Simulation summary

We ran r2SCAN on Sc12Co6Cu (Im-3) and found that its formation energy relative to the convex hull is 93 meV atom⁻¹, its cohesive energy of the solid is 4.37 eV/atom, its density of states at the Fermi energy is 0.73 per eV per atom, its band-structure Sommerfeld coefficient γ_band is 32.9 mJ/(mol K²) and its density ρ is 4.49 g cm⁻³. When Pd4SnSe8 (F-43m) is calculated with r2SCAN, the formation energy relative to the convex hull is 102 meV atom⁻¹, the cohesive energy of the solid is 3.33 eV/atom, the density of states at the Fermi energy is 0.75 per eV per atom, the band-structure Sommerfeld coefficient γ_band is 23.1 mJ/(mol K²), the density ρ is 6.26 g cm⁻³ and the formation energy E_f calculated with spin–orbit coupling (SOC) is -0.265 eV/atom. We ran PBEsol+DMFT on a thin film exposing the (10-10) face of CrIr5 (about 12 Å thick ({11-20} on the underlying hexagonal axes)) and found that its Sommerfeld parameter γ is 23.376 mJ/(mol K²). We ran r2SCAN on LaPd2Ga4 (Pnma) and found that its formation energy relative to the convex hull is 38 meV atom⁻¹, its cohesive energy of the solid is 4.09 eV/atom, its density of states at the Fermi energy is 0.36 per eV per atom, its band-structure Sommerfeld coefficient γ_band is 5.88 mJ/(mol K²) and its density ρ is 8.04 g cm⁻³. When NbW2 (I4/mmm) is calculated with r2SCAN, the formation energy relative to the convex hull is 1 meV atom⁻¹, the cohesive energy of the solid is 7.52 eV/atom, the density of states at the Fermi energy is 0.36 per eV per atom, the band-structure Sommerfeld coefficient γ_band is 2.58 mJ/(mol K²), the density ρ is 15.44 g cm⁻³ and the formation energy E_f calculated with spin–orbit coupling (SOC) is -0.046 eV/atom. When HfFe5 (F-43m) is calculated with r2SCAN, the formation energy relative to the convex hull is 0.0 meV atom⁻¹, the cohesive energy of the solid is 5.08 eV/atom, the density of states at the Fermi energy is 0.38 per eV per atom, the band-structure Sommerfeld coefficient γ_band is 5.40 mJ/(mol K²), the density ρ is 9.50 g cm⁻³ and the formation energy E_f calculated with spin–orbit coupling (SOC) is -0.135 eV/atom. We ran r2SCAN on NbV2Mo3 (P4/mmm) and found that its formation energy relative to the convex hull is 28 meV atom⁻¹, its cohesive energy of the solid is 5.55 eV/atom, its density of states at the Fermi energy is 0.64 per eV per atom, its band-structure Sommerfeld coefficient γ_band is 9.06 mJ/(mol K²) and its density ρ is 8.85 g cm⁻³. We ran PBEsol+DMFT on ordered Mo0.5W0.5Pt2Co (Amm2) (1 + 1 superlattice) and found that its Sommerfeld parameter γ is 17.608 mJ/(mol K²). When TaPtCuZn (F-43m) is calculated with r2SCAN, the formation energy relative to the convex hull is 64 meV atom⁻¹, the cohesive energy of the solid is 5.09 eV/atom, the density of states at the Fermi energy is 0.27 per eV per atom, the band-structure Sommerfeld coefficient γ_band is 2.56 mJ/(mol K²), the density ρ is 14.31 g cm⁻³ and the formation energy E_f calculated with spin–orbit coupling (SOC) is -0.344 eV/atom. When CrCo5Al4 (P4/mmm) is calculated with r2SCAN, the formation energy relative to the convex hull is 43 meV atom⁻¹, the cohesive energy of the solid is 4.54 eV/atom, the density of states at the Fermi energy is 0.37 per eV per atom, the band-structure Sommerfeld coefficient γ_band is 8.7 mJ/(mol K²) and the density ρ is 6.64 g cm⁻³. When amorphous Ta77Si23 is calculated with r2SCAN (remark: a learned potential made the glass), the DOS at EF is 0.61 per eV per atom and the γ_band is 1.7 ×10⁻⁴ k_B/K per atom. When PdSb2O6 (P42/mnm) is calculated with r2SCAN, the vibrational entropy at 50 K is 8.1 J/(mol K), the vibrational entropy at 100 K is 36.0 J/(mol K), the vibrational entropy at 200 K is 103.5 J/(mol K), the vibrational entropy at 298 K is 162.9 J/(mol K), the vibrational entropy at 600 K is 296.1 J/(mol K) and the vibrational entropy at 1000 K is 405.0 J/(mol K). We ran r2SCAN+rVV10, harmonic, at constant volume on ThSn2N (P4/nmm) and found that its CV(298 K) from r2SCAN harmonic phonons is 90.4 J/(mol K). We ran r2SCAN on V2RuGa (Immm) and found that its formation energy relative to the convex hull is 86 meV atom⁻¹, its cohesive energy of the solid is 4.96 eV/atom, its density of states at the Fermi energy is 0.88 per eV per atom, its band-structure Sommerfeld coefficient γ_band is 8.32 mJ/(mol K²) and its density ρ is 8.39 g cm⁻³. When CsYPtTe3 (P21/m) is calculated with r2SCAN+rVV10, the formation energy relative to the convex hull is 83 meV atom⁻¹, the cohesive energy of the solid is 4.29 eV/atom, the density of states at the Fermi energy is 0.04 per eV per atom, the band-structure Sommerfeld coefficient γ_band is 0.60 mJ/(mol K²), the density ρ is 6.41 g cm⁻³ and the formation energy E_f calculated with spin–orbit coupling (SOC) is -1.142 eV/atom. When TaV2O6 (Amm2) is calculated with r2SCAN+U, the vibrational entropy at 50 K is 7.2 J/(mol K), the vibrational entropy at 100 K is 30.6 J/(mol K), the vibrational entropy at 200 K is 92.7 J/(mol K), the vibrational entropy at 298 K is 152.1 J/(mol K), the vibrational entropy at 600 K is 285.3 J/(mol K) and the vibrational entropy at 1000 K is 394.2 J/(mol K).